CoPtNi2 (I-4m2), (100) surface, t_film = 7.2 Å by HISS (remark: doubtful: the cells may be in different spin or electronic states, so their differences needn't come from the stated change) => magnetization M 1.2 μB per atom
Na2Zn(SeO4)2·2H2O (P-1), 300 K by r²SCAN => κL along a 2.0 W/m-K, b-direction phonon thermal conductivity kph 1.6 W/m-K, κL,c 1.2 W/m-K
Ba3AsBr3 (Pm-3m) by DFT-LDA => V/N 38 Å³ per atom
Ba2YAlSe5 (P-1), K-for-Ba substitution (KBa), Wyckoff 2i, at 0.13 0.48 0.29 in direct coordinates by r2SCAN+rVV10 with HSE06 band edges (remark: further charges may be stable) => (-/0) defect level above the top of the valence band 0.42 eV, (-/0) defect level below the bottom of the conduction band 2.11 eV
Cs2VF6 (Immm) by r2SCAN+U => bulk modulus divided by modulus of rigidity 3.60, speed of longitudinal sound waves 2.50 km/s, vt 1.12 km/s, mean acoustic wave velocity 1.27 km/s, TD 139 K, minimum lattice thermal conductivity 0.36 W/m-K
Ca3CoO6 (C2) by r2SCAN+U => effective density of states in the valence band at 300 K 4e+20 cm^-3, separation of the two highest valence bands in the VBM spin channel 0.01 eV, separation of the valence-band edges of the two spin channels 0.12 eV
RuCu2Zn8 (C2/m) by r²SCAN => 4d-projected local density of states at the Fermi level per eV per ruthenium atom 0.66, 3d-projected local density of states at the Fermi level per eV per copper atom 0.057, 3d-projected local density of states at the Fermi level per eV per zinc atom 0.007
Rb2MoBr5Cl (Fmm2) by r2SCAN+U+rVV10 => energy above the hull (EAH) 3 meV atom⁻¹, ρ 4.16 g/cc
V2RuGa (F-43m) by r²SCAN => density of states at the Fermi level 0.34 per eV per atom
ordered ScNi4Al0.5In0.5 (Immm) by GGA-PBEsol => B0 155 GPa
Li2Ta2SeS3 (P3m1) by WC => formation enthalpy -1.3 eV atom⁻¹
CrTi4N5 (I4/mmm) by HSE => calculated electronic band gap 0.0 eV
Ba2SrMg3 (P4/mmm) by r²SCAN => imaginary part of the interband dielectric function at 0.5 eV 61, imaginary part of the interband dielectric function at 0.75 eV 36, imaginary part of the interband dielectric function at 1 eV 15, imaginary part of the interband dielectric function at 1.25 eV 9.1, imaginary part of the interband dielectric function at 1.5 eV 10, imaginary part of the interband dielectric function at 2 eV 12
Sc4SeS2 (R-3m), dilute Cu impurity by r²SCAN (remark: it replaces Se; with a chemical potential of -3.82 eV for the replaced atom) => solution energy referenced to the solute's elemental chemical potential -0.08 eV
YIn (Cmcm) by r²SCAN => closest In–In contact distance 2.90 Å, closest Y–In contact distance 3.19 Å
antiperovskite Cu4N (Pm-3m) by r²SCAN => VRH Poisson's ratio 0.343, isotropic aggregate VP 5.415 km/s, transverse wave speed cT in a polycrystalline solid 2.645 km/s, ΘD (elastic) 395.2 K
CaY3Cu4 (R-3m) by r²SCAN => worst-axis resistivity scaling figure of merit ρ0 × λ 13.8 ×10⁻¹⁶ Ω m²
P4_2/mbc PdSe(001)/Pm-3m CsCl(100) interface by r2SCAN+rVV10 => work of separation 0.46 J/m^2, shortest nearest-neighbor distance across the interface 2.45 Å, interface dipole Δ 2.55 eV
Rh2Pd2Pt3 (C2/m) by r²SCAN => average volume of rhodium atoms by Bader partitioning 13.8 Å³, average volume of palladium atoms by Bader partitioning 13.9 Å³, average volume of platinum atoms by Bader partitioning 16.1 Å³
Cu2MgV2O8 (C2/m) by r2SCAN shifted to the HSE06 gap => energy at which direct absorption first reaches 1 per micrometre 3.97 eV, calculated absorption onset relative to the band gap 0.31 eV, energy at which direct absorption first reaches 10 per micrometre 4.13 eV, 589 nm absorption coefficient due to k-conserving transitions 0.00 per μm, ideal solar cell efficiency for a 0.5 μm thick absorber with direct absorption only 0.1 %
Mo3MnIr12 (P-6m2) by r²SCAN (remark: the magnetic order is undecided) => maximum magnetic moment on an individual atom 3.73 Bohr magnetons, net magnetization 0.00 T, absolute spin polarisation at the Fermi level 0.00 %, magnetic energy difference ΔE = E_other − EFM (lowest-energy other order) -1 meV per magnetic atom
CoGe2 (Cmce) by HISS => calculated electronic band gap 0.0 eV; vs expt.: CoGe2 (phase not stated): band gap = 0 eV (metallic, no gap)
KCuGaF6 (P2_1/c) by r²SCAN => energy above the hull (EAH) 0.0 meV atom⁻¹, cohesive energy (E_coh) 4.06 eV atom⁻¹, ρ 3.95 g/cc
TaNb4Al (C2/m) by r²SCAN => formation enthalpy -0.1 eV atom⁻¹
LiSnCl3 (R3c) by r2SCAN+rVV10 shifted to the HSE06 gap => energy at which direct absorption first reaches 1 per micrometre 4.66 eV, calculated absorption onset relative to the band gap 0.06 eV, energy at which direct absorption first reaches 10 per micrometre 4.70 eV, 589 nm absorption coefficient due to k-conserving transitions 0.00 per μm, ideal solar cell efficiency for a 0.5 μm thick absorber with direct absorption only 0.0 %
beta-NaFeO2-type MgSnN2, vacant N site (VN), at (0.09, 0.13, 0.38), Wyckoff 4a by r2SCAN with HSE06 band edges => spectral width of the emission at T = 300 K (e⁻ capture, initial q = +2) 0.44 eV
Ba5CrN5 (C2/m), 600 K by r2SCAN+rVV10 => lattice thermal conductivity along the a axis within a single 100 nm grain 1.4 W/m-K, b-axis lattice thermal conductivity of a single 100 nm grain 1.4 W/m-K, phonon thermal conductivity in the c direction inside one 100 nm grain 0.63 W/m-K
YFe5B2 (Immm) by r²SCAN => maximum magnetic moment on an individual atom 2.36 Bohr magnetons, net magnetization 1.31 T, absolute spin polarisation at the Fermi level 6 %, magnetic energy difference ΔE = E_other − EFM (lowest-energy other order) 131 meV per magnetic atom
LiMgPdSn-type TiFeCoSn by r²SCAN => largest local spin moment inside an integration sphere 1.80 Bohr magnetons
YMg4S5 (I4/mmm) by r²SCAN => G 44.5 GPa, elastic modulus (E) 112 GPa, Poisson's ratio 0.26, ρ 3.09 g/cc, K 79.2 GPa, A^U 0.78
ordered Rb0.5K1.5NaAs (P3m1) by r2SCAN with spin–orbit coupling => SOC-induced valence-band spin splitting 0.00 meV, spin splitting ΔCB 0.00 meV
TcMn2B (I-4), u: 5.0, double counting: fixed, bands: pbesol, kelvin: 600 by PBEsol+DMFT at 600 K with U = 5 eV and a fixed double counting, paramagnetic => DMFT bandgap Eg in the PM phase 0.0 eV, DMFT mass renormalization 1.95, electronic specific heat coefficient γ per formula unit from dynamical mean-field theory 20.4 mJ/(mol K²), max. long-lived local moment mz (DMFT, PM phase) 1.03 Bohr magnetons, largest instantaneous local magnetic moment along one axis from DMFT 2.29 Bohr magnetons